Computed values

fcc titanium, (111)-plane biaxial strain: +1.6%, cell clamped out of plane | r²SCAN | 300 K lattice-scattering resistivity in the basal plane: 45.23 uOhm cm | ρ_ph(300 K) along c: 45.55 uOhm cm | electron-phonon coupling constant λ: 1.208 | electronic mean free path ℓ at 300 K: 1.587 nm; vs experimental value: unstrained Ti (P63/mmc): electron–phonon coupling constant = 0.38 (by McMillan's formula, from Tc and Debye temperature, mu* = 0.13); unstrained Ti (hexagonal, P63/mmc): resistivity = 48 μΩ cm (single crystal, along c, 298 K); unstrained Ti (α, hexagonal close-packed, P63/mmc): resistivity = 45.35 μΩ cm (single crystal, in the basal plane, 298 K)
hexagonal titanium diboride, 3 GPa | PBEsol | 300 K lattice-scattering resistivity in the basal plane: 5.770 uOhm cm | ρ_ph(300 K) along c: 7.240 uOhm cm | electron-phonon coupling constant λ: 0.113 | electronic mean free path ℓ at 300 K: 42.77 nm; vs experimental value: TiB2 (P6/mmm) at ambient pressure: resistivity = 9 μΩ cm (298 K, probably sintered sample), resistivity = 6.5 μΩ cm (single crystal, along c, 293 K)